Task: estimate the r²SCAN result for Cu$_{3}$SrBa$_{2}$F$_{14}$ in No. 15.
Answer: elastic tensor component C$_{11}$ 111 GPa, elastic tensor component C$_{12}$ 54.2 GPa, elastic tensor component C$_{13}$ 47.7 GPa, elastic tensor component C$_{22}$ 101 GPa, elastic tensor component C$_{23}$ 44.5 GPa and elastic tensor component C$_{33}$ 103 GPa

Task: estimate the r2SCAN+rVV10 result for PuTbNa$_{2}$Te$_{4}$ in No. 10.
Answer: conduction-band effective mass 9.10 m_0